Calculated properties

Fm-3m Co(110) on I4/mcm Nb5Si3(110) | r²SCAN+rVV10 | interfacial work of separation 4.49 J/m2 | shortest film–substrate distance 2.38 Å | work function difference (film minus the substrate) 0.456 eV
HfNbAg2Ge4 (hafnium niobium silver germanide) (P4mm) | r2SCAN | D(E_F) 0.24 per eV per atom
W3Ir2N (tungsten iridium nitride) (P4132) | r2SCAN | ħω_p (intraband, unscreened) 2.64 eV | solar absorptance α_s (opaque) 37 % | daylight transmission at 10 nm thickness 12 % | mean interband ε″ (800–2500 nm) 53
AgInSn2Br6 (silver indium tin bromide) (R3) | HSE06 | computed E_g 2.4 eV